DFT results

Sr2CuH6 [I4/mmm] | r²SCAN | volume of the unit cell (Z = 2) 201.1 Å³
KLiSO [No. 156] | PBE+D3 | volume of the unit cell 165.1 Å³ | number of formula units Z 2
PtPdSi2 [P21/m] | PET-MAD-S 1.6 (machine-learned potential) | volume of the unit cell (8 atoms) 119.7 Å³
C15 ScAl2 [Fd-3m] | MACE-MPA-0 (a learned potential that was trained on PBE), at its own relaxed structure and not DFT's | volume of the unit cell 439.0 Å³ | number of formula units Z 8 | volume per atom 18.29 Å³